Calculated properties

compound & space group & theory & result \\
\hline
NbTiB$_{4}$ & No. 47 & LDA & cell volume (Z = 1) 51.42 Å³ \\
Cd$_{2}$AgBS$_{4}$ & No. 31 & r2SCAN & cell volume 329.6 Å³; number of formula units Z 2 \\
Sb & No. 123 & TPSS & cell volume 29.57 Å³; number of atoms in the cell 1 \\
MnBr$_{2}$ & No. 164 & SCAN & cell volume (Z = 1) 82.44 Å³; volume per atom 27.48 Å³ \\
Bi$_{5}$Rb$_{4}$Te$_{10}$ & No. 166 & r2SCAN & cell volume (hexagonal axes, Z = 3) 2196 Å³ \\
SnPdZr & No. 62 & PBEsol & cell volume 230.6 Å³; number of formula units Z 4 \\
gamma-VH$_{2}$ & No. 225 & PBE & cell volume (12 atoms) 75.21 Å³; volume per atom 6.268 Å³ \\
NbTi2C2 & R-3m & SG4 & cell volume (hexagonal axes, Z = 3) 182.0 Å³; volume per atom 12.13 Å³ \\
AlInYLa & No. 216 & r2SCAN & cell volume (Z = 4) 435.5 Å³ \\
Mn6TmGe6 & #191 & PBE & cell volume 188.0 Å³; number of atoms in the cell 13 \\
As$_{4}$Te$_{5}$ & No. 11 & HSE06+D3 & cell volume (18 atoms) 599.6 Å³ \\
Bi$_{2}$AgRbSe$_{4}$ & No. 160 & r²SCAN+rVV10 & cell volume (hexagonal axes) 707.8 Å³; number of formula units Z 3 \\
beta-NaVO3 & Pnma & r2SCAN & cell volume (Z = 4) 274.2 Å³; volume per atom 13.71 Å³ \\
Al$_{9}$Co$_{4}$Ti$_{11}$ & No. 65 & r2SCAN & cell volume 722.9 Å³; number of formula units Z 2 \\
AlBiO4 & P3121 & r²SCAN+D4 & cell volume 267.0 Å³; number of formula units Z 3 \\
ZrNbVN3 & Cm & PBEsol & cell volume 125.0 Å³; number of atoms in the cell 12 \\
SmAlO3 & Pnma & BLYP & cell volume 221.2 Å³; number of atoms in the cell 20 \\
Hf$_{4}$Si$_{2}$CN & No. 164 & r²SCAN-L & cell volume (8 atoms) 120.9 Å³ \\
TiNi & P4/nmm & r2SCAN & cell volume 53.77 Å³; number of atoms in the cell 4 \\
V$_{7}$NbC$_{8}$ & No. 156 & PBEsol & cell volume 158.9 Å³; number of formula units Z 1 \\
rutile TiO2 & P42/mnm & LDA & cell volume 60.35 Å³; number of atoms in the cell 6 \\
Fe$_{4}$VTa$_{3}$P$_{4}$ & No. 6 & PBEsol & cell volume 145.8 Å³; number of atoms in the cell 12 \\
AlAs & Pbam & r2SCAN & cell volume (Z = 8) 373.3 Å³ \\
AuGaTe2 & P3m1 & optB88-vdW & cell volume (Z = 1) 130.8 Å³; volume per atom 32.71 Å³ \\
VTi$_{2}$Sb & No. 40 & r2SCAN & cell volume 270.9 Å³; number of formula units Z 4; volume per atom 16.93 Å³ \\
CuAg$_{2}$Sb & No. 31 & PBE+D3 & cell volume 144.9 Å³; number of formula units Z 2 \\
YIn2Cu3O6 & C2/m & PBEsol & cell volume (Z = 2) 339.5 Å³; volume per atom 14.14 Å³ \\
Sn$_{3}$HfSe$_{8}$ & No. 164 & PBE+D3(BJ) & cell volume (Z = 1) 304.8 Å³ \\
ThSb$_{2}$ & No. 129 & r2SCAN & cell volume 179.0 Å³; number of atoms in the cell 6 \\
AlErO$_{3}$ & No. 62 & r2SCAN & cell volume 199.8 Å³; number of formula units Z 4 \\
LiI & Fm-3m & r²SCAN+rVV10 & cell volume 212.2 Å³; number of atoms in the cell 8 \\
AlLaSi & No. 109 & PBE & cell volume (Z = 4) 274.6 Å³; volume per atom 22.88 Å³ \\